Calculated properties

Nb$_{3}$O$_{7}$F (#65) was studied in PBE, where its unit-cell volume equals 270.7 Å³ and its number of formula units Z equals 2. Within r²SCAN, CaCl2 (Fm-3m) is found to have a unit-cell volume of 301.0 Å³ and a number of formula units Z of 4. WC-type molybdenum monocarbide was studied in PBE, where its unit-cell volume (Z = 1) equals 20.84 Å³ and its volume per atom equals 10.42 Å³. AlGa$_{4}$TlP$_{6}$ (#156) was studied in HSE06, where its unit-cell volume equals 257.5 Å³, its number of formula units Z equals 1 and its volume per atom equals 21.46 Å³. CuLaCaTe$_{3}$ (#11) was studied in PBEsol, where its unit-cell volume equals 364.2 Å³ and its number of formula units Z equals 2. Within HSE06, BeWO4 (F-43m) is found to have a unit-cell volume (Z = 4) of 473.8 Å³. TaSi3C2Ge2 (Pm) was studied in PBE, where its unit-cell volume equals 117.1 Å³ and its number of atoms in the cell equals 8. AlGa$_{2}$P$_{2}$Sb (#156) was studied in TPSS, where its unit-cell volume equals 140.0 Å³, its number of atoms in the cell equals 6 and its volume per atom equals 23.33 Å³. Within mBEEF, CuAgCs$_{2}$Te$_{2}$ (#187) is found to have a unit-cell volume of 219.7 Å³ and a number of formula units Z of 1. Within HSE06+D3, HgCd4S5 (I-4) is found to have a unit-cell volume of 491.6 Å³ and a number of atoms in the cell of 20. Chevrel-phase AgMo$_{6}$Se$_{8}$ was studied in PBEsol, where its unit-cell volume (hexagonal axes, 45 atoms) equals 886.2 Å³ and its volume per atom equals 19.69 Å³. Within r²SCAN+rVV10, PdCs$_{2}$I$_{4}$Br$_{2}$ (#139) is found to have a unit-cell volume of 677.5 Å³ and a number of atoms in the cell of 18.